Calculated properties

Mg3 Pd4 in R-3 was studied in DFT (r2SCAN), where its reflectivity (450 nm) equals 55 %, its reflectivity (550 nm) equals 62 %, its reflectivity (633 nm) equals 66 % and its reflectivity (650 nm) equals 66 %. In3 Y2 Zr1 in P4/mmm was studied in DFT (r2SCAN), where its unscreened free-carrier plasma energy ħω_p equals 3.96 eV, its smallest principal Drude plasma energy ħω_p equals 3.03 eV, its lowest plasmon excitation energy equals 13.01 eV, its solar absorptance at zero transmittance equals 47 %, its visible light transmittance of a 10 nm film equals 25 % and its spectral width of the indefinite-permittivity range equals 0.00 eV. CsCl-type ammonium chloride in P-43m was studied in r2SCAN+D4, where its computed smallest direct gap equals 5.81 eV. an AuSn(10-10)/KCl(100) junction, lattice match 2 was studied in r2SCAN+rVV10 (remark: this method failed a lab check: work of separation), where its ideal work of separation (W_sep) equals 0.260 J/m2. Mn1 Sb1 Se4 in C2/m was studied in r2SCAN+rVV10 (remark: metallic, and in good metals electrons carry most of the heat), where its B/G equals 1.84, its speed of sound (longitudinal) equals 3.30 km/s, its transverse elastic wave velocity v_t equals 1.85 km/s, its Debye-averaged speed of sound equals 2.06 km/s, its Debye characteristic temperature equals 213 K and its glass limit of κ_lat equals 0.47 W/(m·K). Holes in YSc(AsO4)2 in I-4m2 was studied in HSE06 + SOC, where its Seebeck coefficient α for a doping density of 1e+18/cm³ at 300 K equals 720 μV/K, its Seebeck coefficient α for a doping density of 1e+19/cm³ at 300 K equals 522 μV/K, its Seebeck coefficient α for a doping density of 1e+20/cm³ at 300 K equals 328 μV/K and its Seebeck coefficient α for a doping density of 1e+21/cm³ at 300 K equals 161 μV/K. N-type carriers in Nb2 O4 Sr1 in Pbcm was studied in HSE06 + SOC, where its Seebeck coefficient α for a doping density of 1e+18/cm³ at 300 K equals -625 μV/K, its Seebeck coefficient α for a doping density of 1e+19/cm³ at 300 K equals -427 μV/K, its Seebeck coefficient α for a doping density of 1e+20/cm³ at 300 K equals -234 μV/K and its Seebeck coefficient α for a doping density of 1e+21/cm³ at 300 K equals -62 μV/K. Within DFT (r2SCAN), Co2 La1 N1 P1 in Cmcm is found to have a DOS at E_F of 0.59 per eV per atom. Within DFT (r2SCAN), Ag2 O4 Sr1 in I41/a is found to have a V_zz(Ag) of 3.26 ×10²¹ V/m², a quadrupole asymmetry parameter for silver of 0.50, a V_zz(Sr) of 0.28 ×10²¹ V/m², a quadrupole asymmetry parameter for strontium of 0.00, a magnitude of e²qQ/h at the Sr site of 2.06 MHz and a highest zero-field quadrupole resonance frequency of the Sr nuclei of 0.343 MHz. Within r2SCAN+U, manganese fluosilicate in P21/c is found to have a density-of-states mass of conduction electrons of 0.58 mₑ, a N_C (300 K) of 1.1e+19 per cm³, a gap to the next-higher conduction band in the same spin channel of 0.40 eV, a hole mass of 17 mₑ, a m_dh* of 16 mₑ and a valence-band effective DOS at 300 K of 1.6e+21 per cm³. Within r2SCAN shifted to the HSE06 gap, tricalcium dinitride in P-3m1 is found to have a long-wavelength refractive index of 2.33, an optical dielectric constant of 5.44, a RI at 589 nm of 2.52, an optical anisotropy Δn in the long-wavelength limit of 0.027, a birefringence at 589 nm of 0.041 and an Abbe number V_d of 8.2. Within DFT (r2SCAN), Pb1 W3 in Pm-3n (+0.5% biaxial strain in the (111) plane) is found to have a lattice constant a of 5.183 Å, a D_calc of 18.10 g cm⁻³, a nearest-neighbor distance averaged over all atoms of 2.667 Å, a smallest first-neighbour distance of lead of 2.893 Å, a distance from Pb to its farthest first-shell neighbor of 2.901 Å and a lattice strain Δd/d_0 of the (111) planes of -0.593 %. Within r2SCAN+SOC, Ag3 Ti5 in P-4m2 is found to have a magnetization M of 0.4 μB per atom. Within r2SCAN+rVV10, C12H22CdCl2N4S2 in P-1 is found to have a K_0 of 17 GPa. Interstitial Te in Mg4TeSe3 in R3m was studied in DD-RSH-CAM (remark: further charges may be stable), where its charge-state transition level (0/-) referenced to the VBM equals 2.81 eV and its charge-state transition level (0/-) under the CBM equals 0.42 eV. NbMnGa2 in P4/mmm was studied in DFT (r2SCAN), where its magnetization M equals 0.0 μB per atom. F4 Mg1 Ra1 in Cmc21 was studied in r2SCAN shifted to the HSE06 gap, where its long-wavelength refractive index equals 1.51, its optical dielectric constant equals 2.29, its RI at 589 nm equals 1.52, its optical anisotropy Δn in the long-wavelength limit equals 0.012, its birefringence at 589 nm equals 0.012 and its Abbe number V_d equals 100. Ag3 Pt1 in Pm-3m (at 300 K) was studied in DFT (r2SCAN) (remark: metallic, and in good metals electrons carry most of the heat; the lattice part leaves out scattering by electrons, so may be too high), where its electronic thermal conductivity from the Wiedemann–Franz law at 300 K equals 280 W/(m·K), its κ_L equals 3.5 W/(m·K), its isotopically pure κ_ph equals 3.5 W/(m·K), its lattice thermal conductivity κ_L for 100 nm grains equals 3.0 W/(m·K), its thermal diffusivity due to phonons equals 1.4 mm²/s, its volumetric heat capacity at constant volume equals 2.42 MJ/(m³ K) and its heat-capacity-weighted anharmonic linewidth-to-frequency ratio in percent equals 2.7. Within r2SCAN+U, Cu2 Mn3 O8 in C2/m (at 300 K) is found to have a median mean free path (MFP) of heat-conducting phonons of 65 nm, a v_median of heat-carrying phonons of 3.8 km/s and a median heat-carrier lifetime of 15 ps. Within SevenNet-0 (machine-learned potential), Fe1 Hf1 Ir6 in Fm-3m (remark: not the ground state) is found to have an isotropic shear modulus μ (Hill approximation) of 77.82 GPa, a Young's modulus E in the Hill approximation of 215.3 GPa, a C11 of 376.8 GPa, a C12 of 271.9 GPa, a C44 of 101.4 GPa and a Poisson's ratio ν_H in the Hill approximation of 0.383. Within DFT (PBEsol), Mg4CuAg in P4/mmm is found to have an enthalpy of formation of -0.1 eV/atom. Au4 In1 Pd3 in Immm was studied in DFT (r2SCAN), where its lightness in the CIE L*a*b* color space equals 81, its CIELAB red-green coordinate a* equals 0.00, its b* (CIELAB color) equals 3 and its C* (CIELAB color) equals 3. Cd3 Sn2 Te5 in C2/m was studied in DFT (PBEsol), where its minimum optical phonon frequency ω_min at the Γ point (imaginary modes negative) equals 35.61 cm^-1. Mg2 Mo1 O6 W1 in P21/c was studied in r2SCAN+U, where its magnetic Curie temperature equals 89 K, its magnetic transition temperature (MFA) equals 130 K, its T_CW equals 81 K, its energy span of the magnon dispersion equals 89 meV, its spin stiffness D equals 70 meV Å² and its exchange stiffness constant equals 1.0 pJ/m. Within r2SCAN+rVV10, As2 Cs5 Ga1 in R-3m is found to have a magnetization M of 0.1 μB per atom. Within DFT (r2SCAN), loellingite iron diarsenide (at 300 K) is found to have an intragrain lattice thermal conductivity along a for a grain size of 100 nm of 22 W/(m·K), a lattice thermal conductivity along the b axis within a single 100 nm grain of 20 W/(m·K) and a κ_L along c in a single 100 nm grain of 26 W/(m·K). Ba2 Ga3 Ni4 Si1 in P-4m2 was studied in DFT (r2SCAN), where its spectral width of the indefinite-permittivity range equals 0.00 eV and its ⟨ε_2^inter⟩ (800–2500 nm) equals 29. Ba1 La2 O5 Ti1 in Immm was studied in r2SCAN+U, where its Ba 5p orbital occupancy per atom equals 5.9, its E_F-referenced center of mass of the occupied Ba 5p partial DOS equals -14.38 eV, its La 5d orbital occupancy per atom equals 1.4, its E_F-referenced center of mass of the occupied La 5d partial DOS equals -4.83 eV, its La 4f orbital occupancy per atom equals 0.2 and its E_F-referenced center of mass of the occupied La 4f partial DOS equals -3.99 eV. Li2Pd in P6/mmm was studied in DFT (r2SCAN), where its interband contribution to ε_2 at 3 eV equals 8.9 and its interband contribution to ε_2 at 5 eV equals 2.3. Within DFT (r2SCAN), In3 Nd10 Te3 in P-62m (remark: 4f moments left out; the magnetic order is undecided) is found to have a maximum local moment m_max of 0.15 Bohr magnetons, a μ_0M of 0.00 T, a magnitude of the spin polarisation of the Fermi-level density of states of 0.00 % and an energy advantage of parallel spin alignment over the best alternative arrangement of -1 meV per magnetic atom. IrSn in P6/mmm was studied in DFT (r2SCAN), where its real permittivity ε′ at 633 nm equals 11 and its ε_2 at 633 nm equals 11. Within DFT (r2SCAN), In4 La1 Mg1 Pd2 in Amm2 is found to have an interband contribution to ε_2 at 3 eV of 13 and an interband contribution to ε_2 at 5 eV of 5.6.